Computed values

According to r2SCAN+rVV10, the cubic HfB12(100)/X1-La2SiO5(100) interface (remark: this method failed a lab check: work of separation) has a work of separation of 1.73 J/m².
At the r2SCAN+rVV10 level, the hexagonal BaAgSb(10-12)/monoclinic Nb2O5(001) interface shows a work of separation of 1.25 J/m², a shortest distance across of 2.64 Å and an interface dipole of -1.56 eV.
According to r2SCAN+rVV10, the cubic MgS(100)/cubic SrO(100) interface has a work of separation of 1.09 J/m², a shortest distance across of 2.42 Å and an interface dipole of 3.12 eV.
According to r2SCAN+rVV10, Im-3m Ir3Ge7(110) on Pm-3m Ti3InN(110) has a work of separation of 4.20 J/m², a shortest distance across of 2.57 Å and a contact potential of 1.36 eV.
According to r2SCAN+rVV10, the rhombohedral Sb(0001)/CsCl-type ThTe(110) interface has a work of separation of 1.01 J/m², a shortest distance across of 3.22 Å and a contact potential of 1.84 eV.
At the r2SCAN+rVV10 level, the MAX-phase Ti2AlN(0001)/orthorhombic Co2Si(100) interface shows a work of separation of 5.47 J/m², a shortest distance across of 2.15 Å and a contact potential of 0.82 eV.
According to r2SCAN+rVV10, the B2 YAg(110)/β-Ba2TiO4(010) interface (remark: this method failed a lab check: work of separation) has a work of separation of 0.91 J/m².
At the r2SCAN+rVV10 level, Pt(001) on InTaO4(−111) (wolframite structure) (remark: this method failed a lab check: a work of adhesion's change between two substrates) shows a work of separation of 1.33 J/m², a work of adhesion (at most twice the metal's surface energy) of 1.33 J/m² and a contact angle of 118 degrees.
According to r2SCAN+rVV10, Au(001) on Al-ended AlB2(10−14) (aluminium diboride structure) (remark: this method failed its lab check) has a work of separation of 2.87 J/m², a work of adhesion (at most twice the metal's surface energy) of 2.79 J/m² and a contact angle of 0 degrees.
According to r2SCAN+rVV10, F-43m ScPtSb(110) on Fm-3m KBr(100) has a work of separation of 0.397 J/m², a shortest distance across of 2.82 Å and an interface dipole of 1.72 eV.
According to r2SCAN+rVV10, the cubic GaP(110)/cubic La2O3(110) interface has a work of separation of 1.51 J/m², a shortest distance across of 1.88 Å and an interface dipole of 3.14 eV.
At the r2SCAN+rVV10 level, Pb(001) on LaScO3(001) (orthorhombic perovskite structure) (remark: this method failed a lab check: a work of adhesion's change between two substrates) shows a work of separation of 0.510 J/m², a work of adhesion (at most twice the metal's surface energy) of 0.513 J/m² and a contact angle of 84.3 degrees.
At the r2SCAN+rVV10 level, the orthorhombic IrGe(001)/ferroelectric orthorhombic HfO2(100) interface (remark: this method failed a lab check: work of separation) shows a work of separation of 1.05 J/m².
According to r2SCAN+rVV10, the monoclinic LaTaO4(100)/tetragonal ZnF2(100) interface has a work of separation of 0.888 J/m², a shortest distance across of 1.95 Å and an interface dipole of -1.26 eV.
According to r2SCAN+rVV10, the cubic CoGa(110)/CrB-type NiB(111) interface has a work of separation of 3.53 J/m², a shortest distance across of 1.99 Å and a contact potential of -0.378 eV.
According to r2SCAN+rVV10, the scheelite-type SrZnF4(112)/rhombohedral Sr2NI(0001) interface has a work of separation of 0.45 J/m², a shortest distance across of 2.37 Å and an interface dipole of -0.35 eV.
At the r2SCAN+rVV10 level, the tetragonal LaOF(100)/orthorhombic Zn2SnO4(001) [spinel (100)] interface shows a work of separation of 1.78 J/m², a shortest distance across of 1.97 Å and an interface dipole of -1.22 eV.
According to r2SCAN+rVV10, the hexagonal Mg(0001)/cubic Na2S(111) interface (remark: this method failed a lab check: work of separation) has a work of separation of 0.309 J/m².
At the r2SCAN+rVV10 level, Pm-3m SrMg(110) on Pmc21 InGaN2(100) [wurtzite (11-20)] (remark: this method failed a lab check: work of separation) shows a work of separation of 2.03 J/m².
At the r2SCAN+rVV10 level, Co(0001) bonded to Mo2N(001) (remark: this method failed its lab check) shows a work of separation of 3.63 J/m², a work of adhesion (at most twice the metal's surface energy) of 3.63 J/m² and a contact angle of 65 degrees.
At the r2SCAN+rVV10 level, the face-centered cubic Ag(110)/orthorhombic Co2Si(001) interface shows a work of separation of 2.33 J/m², a shortest distance across of 2.45 Å and a contact potential of -0.55 eV.
According to r2SCAN+rVV10, Pm-3m TiRu(100) on Fm-3m Cu(111), fit 3 has a work of separation of 3.55 J/m², a shortest distance across of 2.47 Å and a contact potential of -1.07 eV.
According to r2SCAN+rVV10, the cubic SrO(100)/spinel MgIn2S4(100) interface has a work of separation of 0.588 J/m², a shortest distance across of 2.11 Å and an interface dipole of -2.60 eV.
At the r2SCAN+rVV10 level, the hexagonal CdSe(10-10)/rhombohedral Bi2Se3(0001) interface shows a work of separation of 0.309 J/m², a shortest distance across of 2.99 Å and an interface dipole of 0.468 eV.